Calculated properties

formula  space group  method  result
MgGeAs2  I-42d  PBE  cell volume 414.2 Å³; number of formula units Z 4
Mg3GeN  Pm-3m  N12  unit-cell volume 74.00 Å³; number of formula units Z 1